Computed values

Formula; Space group; System; Functional; Cleavage energy [J m-2]
ordered SnS0.5Se1.5; P2_1/m, no. 11; isolated sheet, 1 layer; r2SCAN+D3(BJ); 0.3